Computed values

hexagonal RbCuS (space group P6_3/mmc) / GGA-PBE / E_form: -0.66 eV/atom
KCu3Te2 (space group C2/m) / r²SCAN / E_form: -0.40 eV/atom
Na2PdH2 (space group I4/mmm) / r²SCAN / E_form: -0.32 eV/atom
rhombohedral Ti6RhIr (space group R-3) / GGA-PBE / E_form: -0.49 eV/atom